Calculations on Ni3MnO4 (C2/m) with harmonic phonons (r²SCAN+U, with PBEsol+U's Born charges) yield a centroid of the r2SCAN+U phonon DOS of 311 1/cm, a maximum phonon frequency ω_max calculated with r²SCAN+U of 559 1/cm, an E_ZPE (r²SCAN+U) of 57.8 meV per atom and a CV at 298 K (harmonic, r²SCAN+U) of 163.2 J/(mol K).

With harmonic phonons (r²SCAN+U, with PBEsol+U's Born charges), we obtain for CrO(OH) (Pmn21) a centroid of the r2SCAN+U phonon DOS of 726 1/cm, a maximum phonon frequency ω_max calculated with r²SCAN+U of 2672 1/cm, an E_ZPE (r²SCAN+U) of 135.1 meV per atom and a CV at 298 K (harmonic, r²SCAN+U) of 54.8 J/(mol K).